DFT results

r2SCAN run on orthorhombic Ba₂Au₃Ge (Pmm2, #25) finished: daylight through a 10 nm film = 40 %, width of hyperbolic range = 0.00 eV, mean interband ε2 from 800 to 2500 nm = 21
r2SCAN run on D024 HfPd₃ finished: highest phonon frequency = 219 cm-1, mean phonon frequency = 139 cm-1, Debye temperature of the mean phonon frequency = 266 K, widest phonon gap = 0 cm-1, zero point energy = 25.8 meV/atom, isochoric specific heat at 298 K = 0.193 J/(g K)
r2SCAN run on CaPd12Sn3 (P4/mmm), 119Sn Mössbauer spectrum finished: mean isomer shift against CaSnO3 or SnO2 = 1.73 mm/s
r2SCAN run on YPd2O4 (I41/a) finished: interband ε2 (3 eV) = 5.6, interband ε2 (5 eV) = 3.8
PET-OMAD-S (machine-learned potential) run on Ag3AsSe4 (P-43m) (remark: without LO-TO splitting) finished: highest zone-center phonon = 228 cm-1
r2SCAN+rVV10 run on Ge3O4 (P21/c), +1.5% uniaxial strain along [001], other dimensions held finished: energy relative to the unstrained cell = 1.739 meV/atom, uniaxial stress, positive in tension = 2.885 GPa
r2SCAN+rVV10 with HSE06 band edges run on 1L-ZrS₂ on a silver(111) electrode (remark: this method failed a lab check: a barrier's change between two contacts, against spectra) finished: electron barrier = 0.291 eV, hole barrier = 1.696 eV
r2SCAN run on tetragonal K₂CuHgF₆ (I4/m, #87) finished: energy above hull = 14 meV/atom, cohesive energy = 3.40 eV/atom, density = 4.93 g/cm³, formation energy with spin-orbit coupling = -2.265 eV/atom